Calculated properties

Crystal & Space group & Theory & Volume [Å3/atom] \\
\hline
NbRb2SCl5 & Cm, #8 & r²SCANh & 28.2 \\